Simulation summary

compound, symmetry, theory, result
intermetallic ScHfNiIr, F-43m, r²SCAN, N(E_F) with SOC 0.62 per eV per atom; cohesive energy including spin-orbit coupling 6.04 eV per atom
intermetallic ZrNiIr2, P4/mmm, r²SCAN, N(E_F) with SOC 0.68 per eV per atom; cohesive energy including spin-orbit coupling 6.39 eV per atom
intermetallic Sc8CoSn2, Immm, r²SCAN, N(E_F) with SOC 0.89 per eV per atom
intermetallic Hf2V3Fe, R-3m, r²SCAN, N(E_F) with SOC 0.95 per eV per atom; cohesive energy including spin-orbit coupling 5.19 eV per atom
scandium indium telluride (ScInTe2), R-3m, r²SCAN+rVV10, N(E_F) with SOC 0.14 per eV per atom
Mg2HfAl5, I4/mmm, r²SCAN, N(E_F) with SOC 0.34 per eV per atom; cohesive energy including spin-orbit coupling 3.61 eV per atom
Ti4Ir7Ge6, Im-3m, r²SCAN, N(E_F) with SOC 0.29 per eV per atom
intermetallic Sc4RhPd2Au, R-3m, r²SCAN, N(E_F) with SOC 0.63 per eV per atom